DFT results

HSE06+D3(BJ) predicts that a neutral S vacancy (next to 2 Mo and 1 Zr) in Zr2WMoS8 (Pmm2) (24-atom cell) has a density of states within about 0.4 eV of the Fermi level of 0.287 states/eV per atom. r²SCAN predicts that a neutral Au vacancy (12-fold site) in LaAu$_{9}$Zn$_{3}$ (P-1) (simulation box of 26 atoms) has a density of states within about 0.4 eV of the Fermi level of 0.322 states/eV per atom. optB86b-vdW gives HgVS$_{2}$ (Pmc2$_{1}$) (ferromagnetic) a density of states within about 0.4 eV of the Fermi level of 0.500 states/eV per atom, a spin polarisation near the Fermi level of -20.61 % and a largest spin moment on one atom of 0.517 μB. r2SCAN+SOC gives LaRuGe (P4/nmm) a density of states within about 0.4 eV of the Fermi level of 0.669 states/eV per atom. HSE06+D3(BJ) gives a Nb-on-Ta substitution in Ta₂WVS₈ (P6̄m2) (site fraction 1/6) a density of states within about 0.4 eV of the Fermi level of 0.155 states/eV per atom, a spin polarisation near the Fermi level of -34.60 % and a largest spin moment on one atom of 1.139 μB. BLYP gives BaIr$_{2}$As$_{2}$ (I4/mmm) a density of states within about 0.4 eV of the Fermi level of 0.502 states/eV per atom. r²SCAN predicts that Nb on the Pd site in Pd$_{2}$In$_{3}$ (P-3m1) (1-in-12 replacement) has a density of states within about 0.4 eV of the Fermi level of 0.357 states/eV per atom. LDA (VWN) gives SrCaLa$_{4}$C$_{2}$Sn$_{2}$ (I4/mmm) a density of states within about 0.4 eV of the Fermi level of 0.375 states/eV per atom. r2SCAN+SOC predicts that a neutral Ir-on-Pt antisite (site 2 of 2) in La8IrPt5 (I-4) (28-atom cell) has a density of states within about 0.4 eV of the Fermi level of 0.785 states/eV per atom. GGA-PBEsol gives Mg on the Pd site in CsCl-type PdCu (1-in-16 replacement) a density of states within about 0.4 eV of the Fermi level of 0.671 states/eV per atom. r²SCAN predicts that Sc4GeSe3 (P2/c) (-3% biaxial strain in the (001) plane, other dimensions held) has a density of states within about 0.4 eV of the Fermi level of 0.387 states/eV per atom, an energy relative to the unstrained cell of 24.17 meV/atom and a mean in-plane stress, positive in tension of -6.519 GPa. LDA gives W₃ReSe₄Te₄ (Imm2) a density of states within about 0.4 eV of the Fermi level of 0.224 states/eV per atom. r2SCAN+SOC predicts that Sn on the Ga site in GaB$_{4}$P$_{5}$ (R3m) (1-in-4 replacement) has a density of states within about 0.4 eV of the Fermi level of 0.136 states/eV per atom. GGA-PBEsol predicts that Ca2In (Pnma) (+2% biaxial strain in the (001) plane) has a density of states within about 0.4 eV of the Fermi level of 0.810 states/eV per atom, an energy relative to the unstrained cell of 3.882 meV/atom and a mean in-plane stress, positive in tension of 1.158 GPa. GGA-PBEsol predicts that a neutral Ti-on-Co antisite (4-fold site) in Co2TiO4 (Imma) (28-atom cell) (remark: not the ground state) has a density of states within about 0.4 eV of the Fermi level of 0.533 states/eV per atom, a spin polarisation near the Fermi level of -73.29 %, a net spin moment of the cell of 19 μB and a largest spin moment on one atom of 2.359 μB. HSE12s gives Ta2Fe7NiRh2 (Pm) (far pair) a density of states within about 0.4 eV of the Fermi level of 0.389 states/eV per atom, a spin polarisation near the Fermi level of -41.53 %, a net spin moment of the cell of 43.66 μB and a largest spin moment on one atom of 3.256 μB.